Computed values

r2SCAN+U gives α-ferrous sulfate a shear modulus G of 41.0 GPa, a tensile modulus of 104 GPa, a Poisson ratio of 0.26, a crystal density of 3.61 g/cm³, a bulk modulus (K) of 67.5 GPa and a universal anisotropic index of 0.64. Experiment gives FeSO4 (Cmcm) a density of 3.65 g/cm³ (α, CrVO4 type, powder, X-ray density). r2SCAN+rVV10 predicts that CuGaTeSe (space group R3m, rhombohedral) has an average phonon frequency of 137 cm-1, a Debye temperature from the first moment of the phonon density of states of 262 K, a phonon zero-point energy E_ZP of 25.4 meV atom⁻¹ and a c_v at 298 K of 0.281 kJ/(kg K). r2SCAN with HSE06 band edges predicts that cobalt at the bismuth position in Ag3BiO3 (space group I4_1, tetragonal) (Wyckoff 8b, (x, y, z) = (0.1, 0.78, 0.63)) (remark: further charges may be stable) has an E_ZPL (hole capture, initial charge -1) of 1.38 eV, a lattice relaxation energy for hole capture by the -1 charge state of 0.41 eV, a mean phonon energy ħω for hole capture at q = -1 of 51 meV, a lower-bound estimate of the Huang–Rhys parameter S for hole trapping in charge state -1 of 8.0, a classical barrier ΔE_b for non-radiative hole capture in the -1 charge state of 0.58 eV and a peak photon energy emitted if hole capture by the -1 charge state is radiative of 0.97 eV. DFT (r2SCAN) predicts that ScCo4Cu (space group F-43m, cubic) has an optical absorption per unit volume of a small spherical particle in water between 400 and 700 nm of 16 μm²/μm³ and an optical absorption per unit volume of a small spherical particle in water between 700 and 1350 nm of 3.4 μm²/μm³. DFT (r2SCAN) gives KF (potassium fluoride) (space group P6_3/mmc, hexagonal) (temperature: 300) a κ_L along the highest-κ direction at 300 K (r2SCAN, BTE) of 4.20 W/mK, an average LTC at 300 K excluding isotope scattering, from r2SCAN Boltzmann transport calculations of 4.12 W/mK, a four-phonon contribution to the total scattering rate of heat-carrying phonons at 300 K (r2SCAN) of 21 %, a phonon mean-free-path at a normalised accumulated thermal conductivity of 0.5 at 300 K (Peierls–Boltzmann equation, r²SCAN) of 8.1 nm, a r2SCAN phonon thermal conductivity in the a direction at 300 K from Boltzmann transport theory of 4.05 W/mK and a b-axis κ_l at T = 300 K obtained by solving the BTE with the r²SCAN functional of 4.05 W/mK. As measured, KF (phase not stated) has a thermal conductivity of 7.1 W/(m K) (polycrystal, 273 K, pressed at 8000 atm). r2SCAN+U gives Ni5Al6O8(AsO4)4 (space group C2/m, monoclinic) a K_0 of 169 GPa. r2SCAN+rVV10 predicts that KZr2Te6 (space group Amm2, orthorhombic) has an E_f of -1.0 eV per atom. DFT (r2SCAN) predicts that La6Pd13Zn4 (space group Im-3m, cubic) has a CIELAB lightness L* of 75, an a* of 3, a b* of 5 and a colour coordinate C* (CIELAB) of 6. DFT (r2SCAN) predicts that CeMgSn (space group Pnma, orthorhombic) has a calculated band gap including spin-orbit coupling of 0.00 eV. r2SCAN with HSE06 band edges predicts that a sulfur interstitial in CaY2S4 (space group Pnma, orthorhombic) (defect formation energy minimized over growth conditions) (remark: further charges may be stable) has a formation energy E_f of the defect with charge 0 for a Fermi level at the top of the valence band of 0.90 eV and a formation energy E_f of the defect with charge -2 for a Fermi level at the top of the valence band of 5.24 eV. DFT (r2SCAN) gives AgCu2Ru5 (space group Cm, monoclinic) a density of states within about 0.2 eV of the Fermi energy of 0.899 states/eV per atom. HISS predicts that AgH (silver hydride) (space group P6_3/mmc, hexagonal) (remark: without LO-TO splitting) has a highest Γ-point phonon frequency of 1076 cm-1.